First-principles data

* Cs2VF6 (cesium vanadium fluoride) in Cmcm, #63: r²SCAN+U V_zz at the V nucleus 8.95 ×10²¹ V/m², V-site field-gradient asymmetry parameter 0.05, abs(C_Q) for V 11.2 MHz, frequency of the uppermost V NQR line 2.41 MHz
* intermetallic BaPtBi in Imma, #74: r²SCAN+rVV10 plasma frequency 4.04 eV, √⟨v_F²⟩ 7.07 ×10⁵ m/s, ρλ 23.7 ×10⁻¹⁶ Ω m², minimum plasma energy ħω_p 1.18 eV, ħω_p (max) 5.35 eV, figure of merit ρλ along the optimal transport axis 14.7 ×10⁻¹⁶ Ω m²